1. cubic PtP₂(100)/PbFCl-type LaSF(001): r2SCAN+rVV10 with HSE06 band edges valence offset (film less substrate) 1.87 eV, conduction offset (film less substrate) 1.28 eV
2. orthorhombic Sb₂S₃(100)/orthorhombic Ge₂ON₂(110): r2SCAN+rVV10 with HSE06 band edges valence offset (film less substrate) 1.94 eV, conduction offset (film less substrate) -0.74 eV
3. monoclinic ZrSe₃(001)/hexagonal BN(0001): r2SCAN+rVV10 with HSE06 band edges valence offset (film less substrate) 1.07 eV, conduction offset (film less substrate) -3.50 eV
4. P63mc CdSe(11-20) on Pnna GeAsSe(001): r2SCAN+rVV10 with HSE06 band edges valence offset (film less substrate) -0.0266 eV, conduction offset (film less substrate) -0.847 eV